First-principles data

Ti3C2N in Immm by r²SCAN -> N(E$_F$) 0.25 per eV per atom
CuLaP$_2$Rh in I$\bar{4}$m2 by r²SCAN -> N(E$_F$) 0.30 per eV per atom
AgPdZn$_3$ in P2$_1$/m by r²SCAN -> N(E$_F$) 0.25 per eV per atom
Ag$_2$MgSbSe$_4$ in I$\bar{4}$ by r²SCAN+rVV10 -> N(E$_F$) 0.47 per eV per atom